Simulation summary

Q: What does r2SCAN give for tetragonal Mg$_2$SiO$_4$ (I$\bar{4}$2d)?
A: The electron effective mass m* is 0.42 m_0.

Q: What does r2SCAN give for Dy2ZnS4 (Pnma)?
A: The electron effective mass m* is 0.67 m_0.

Q: What does r2SCAN give for CaPt(BO3)2 (R-3)?
A: The electron effective mass m* is 2.70 m_0.

Task: estimate the r²SCAN+U result for Li2SrUCl8 (Cmmm).
Answer: electron effective mass m* 8.50 m_0